Computed values

Crystal & Space group & Method & Pugh's ratio B/G & Longitudinal speed of sound [km s⁻¹] & Transverse sound velocity [km s⁻¹] & Average acoustic velocity [km s⁻¹] & Debye temp. [K] & Minimum lattice thermal conductivity [W m-1 K-1] \\
\hline
CaGeSeO$_{6}$ & P312 & r2SCAN & 1.86 & 6.94 & 3.88 & 4.32 & 568 & 1.6 \\